Simulation summary

Formula & Symmetry & Case & Functional & Remark & Surface electron affinity [eV] \\
\hline
RbKSe5 (rubidium potassium selenide) & Cm & (010)-oriented surface, 12.6 Å slab & HLE16 & doubtful: the cells may differ in a second way, such as a distortion that only some of them made, so their differences needn't come from the stated change & 4.4 \\
In2AlSb3 & I-4m2 & (116) surface, ending in In2AlSb3 over In2AlSb3, from the bulk band edges & r²SCAN+rVV10 & - & 4.1 \\